crystal  space group  system  theory  remark  result
InScTe$_{3}$  Cmc2$_{1}$, #36  Te self-interstitial, at the defect's most favorable μ limit  r2SCAN+rVV10 with HSE06 band edges  further charges may be stable  formation energy with Fermi level at valence band top (charge +4) 2.08 eV; formation energy with Fermi level at valence band top (charge +3) 1.92 eV; formation energy with Fermi level at valence band top (charge +2) 1.66 eV; formation energy with Fermi level at valence band top (charge +1) 1.63 eV; formation energy with Fermi level at valence band top (charge 0) 1.77 eV; formation energy with Fermi level at valence band top (charge -1) 2.78 eV
W$_{3}$RuTl$_{2}$O$_{12}$  C2/m, #12  -  r2SCAN  -  net moment 0.0 μB per atom